{"compound": "amorphous Zn80Hf20 oxide", "method": "r2SCAN+rVV10", "remark": "a learned potential made the glass", "Cahill-Pohl minimum thermal conductivity at 300 K [W/m-K]": 0.90, "Cahill–Pohl κ_min in the high-temperature limit [W/m-K]": 1.0, "longitudinal acoustic (LA) sound velocity v_LA [km s⁻¹]": 4.86, "shear wave velocity [km s⁻¹]": 2.36}
{"compound": "amorphous indium-germanium-tellurium (20 at.% In, 17 at.% Ge and 63 at.% Te)", "method": "r2SCAN+rVV10", "remark": "a learned potential made the glass; its conductivities tend to be high", "Cahill-Pohl minimum thermal conductivity at 300 K [W/m-K]": 0.26, "Cahill–Pohl κ_min in the high-temperature limit [W/m-K]": 0.27, "longitudinal acoustic (LA) sound velocity v_LA [km s⁻¹]": 2.39, "shear wave velocity [km s⁻¹]": 1.31}
{"compound": "a-Sn17.4Ga16.7Zn3O62.9", "method": "r2SCAN+rVV10", "remark": "a learned potential made the glass", "Cahill-Pohl minimum thermal conductivity at 300 K [W/m-K]": 1.0, "Cahill–Pohl κ_min in the high-temperature limit [W/m-K]": 1.2, "longitudinal acoustic (LA) sound velocity v_LA [km s⁻¹]": 5.47, "shear wave velocity [km s⁻¹]": 2.86}
{"compound": "amorphous Si68Ca32 oxide", "method": "r2SCAN+rVV10", "remark": "a learned potential made the glass", "Cahill-Pohl minimum thermal conductivity at 300 K [W/m-K]": 1.0, "Cahill–Pohl κ_min in the high-temperature limit [W/m-K]": 1.2, "longitudinal acoustic (LA) sound velocity v_LA [km s⁻¹]": 5.67, "shear wave velocity [km s⁻¹]": 3.17}
{"compound": "amorphous Hf89Al11 oxynitride with 7% N", "method": "r2SCAN+rVV10", "remark": "a learned potential made the glass", "Cahill-Pohl minimum thermal conductivity at 300 K [W/m-K]": 0.95, "Cahill–Pohl κ_min in the high-temperature limit [W/m-K]": 1.1, "longitudinal acoustic (LA) sound velocity v_LA [km s⁻¹]": 4.91, "shear wave velocity [km s⁻¹]": 2.56}
{"compound": "a-Si18.2Al9.8Ge7O65", "method": "r2SCAN+rVV10", "remark": "a learned potential made the glass", "Cahill-Pohl minimum thermal conductivity at 300 K [W/m-K]": 0.99, "Cahill–Pohl κ_min in the high-temperature limit [W/m-K]": 1.1, "longitudinal acoustic (LA) sound velocity v_LA [km s⁻¹]": 5.44, "shear wave velocity [km s⁻¹]": 3.22}
{"compound": "a-Zr26.2Ta6.1O67.7", "method": "r2SCAN+rVV10", "remark": "a learned potential made the glass", "Cahill-Pohl minimum thermal conductivity at 300 K [W/m-K]": 1.0, "Cahill–Pohl κ_min in the high-temperature limit [W/m-K]": 1.2, "longitudinal acoustic (LA) sound velocity v_LA [km s⁻¹]": 5.59, "shear wave velocity [km s⁻¹]": 2.80}
{"compound": "a-Ga31.9Zn10.1O58", "method": "r2SCAN+rVV10", "remark": "a learned potential made the glass", "Cahill-Pohl minimum thermal conductivity at 300 K [W/m-K]": 0.99, "Cahill–Pohl κ_min in the high-temperature limit [W/m-K]": 1.1, "longitudinal acoustic (LA) sound velocity v_LA [km s⁻¹]": 5.20, "shear wave velocity [km s⁻¹]": 2.70}
{"compound": "a-Si29.3Ca13.2O28.7N28.7", "method": "r2SCAN+rVV10", "remark": "a learned potential made the glass", "Cahill-Pohl minimum thermal conductivity at 300 K [W/m-K]": 1.3, "Cahill–Pohl κ_min in the high-temperature limit [W/m-K]": 1.6, "longitudinal acoustic (LA) sound velocity v_LA [km s⁻¹]": 7.41, "shear wave velocity [km s⁻¹]": 4.20}
{"compound": "a-AsSe", "method": "r2SCAN+rVV10", "remark": "a learned potential made the glass; its conductivities tend to be high", "Cahill-Pohl minimum thermal conductivity at 300 K [W/m-K]": 0.28, "Cahill–Pohl κ_min in the high-temperature limit [W/m-K]": 0.28, "longitudinal acoustic (LA) sound velocity v_LA [km s⁻¹]": 2.27, "shear wave velocity [km s⁻¹]": 1.21}
{"compound": "amorphous arsenic-antimony-tellurium (6 at.% As, 8 at.% Sb and 86 at.% Te)", "method": "r2SCAN+rVV10", "remark": "a learned potential made the glass; its conductivities tend to be high", "Cahill-Pohl minimum thermal conductivity at 300 K [W/m-K]": 0.22, "Cahill–Pohl κ_min in the high-temperature limit [W/m-K]": 0.23, "longitudinal acoustic (LA) sound velocity v_LA [km s⁻¹]": 2.14, "shear wave velocity [km s⁻¹]": 1.14}
{"compound": "amorphous germanium-silicon-selenium (5 at.% Ge, 14 at.% Si and 81 at.% Se)", "method": "r2SCAN+rVV10", "remark": "a learned potential made the glass; its conductivities tend to be high", "Cahill-Pohl minimum thermal conductivity at 300 K [W/m-K]": 0.24, "Cahill–Pohl κ_min in the high-temperature limit [W/m-K]": 0.24, "longitudinal acoustic (LA) sound velocity v_LA [km s⁻¹]": 2.06, "shear wave velocity [km s⁻¹]": 1.10}